## Rb2LiVO4 [Cmc2_1, orthorhombic]
r2SCAN, static, by perturbation theory results
static Kurtz–Perry coefficient dKP: 1.64 pm/V
directional maximum of static d_SHG for like polarizations: 2.70 pm/V

## RbBS2 [R3m, rhombohedral]
r2SCAN, static, by perturbation theory results
static Kurtz–Perry coefficient dKP: 6.32 pm/V
directional maximum of static d_SHG for like polarizations: 9.14 pm/V